| formula | symmetry | theory | result |
|---|---|---|---|
| beryllium silicon nitride (BeSiN2) | P3m1, #156 | PET-MAD-S 1.6 (machine-learned potential) | unit cell volume (Z = 1) 33.50 Å³ |
| W3Se2Te4 | P3m1, #156 | r2SCAN+rVV10 | unit cell volume 222.9 Å³; number of formula units Z 1; volume per atom 24.77 Å³ |
| Zr2HgN2Se2 | P-3m1, #164 | r2SCAN | unit cell volume 134.7 Å³; number of formula units Z 1 |
| AlCr2ScO6 | R3, #146 | r2SCAN+rVV10 | unit cell volume (hexagonal axes) 294.0 Å³; number of formula units Z 3; volume per atom 9.802 Å³ |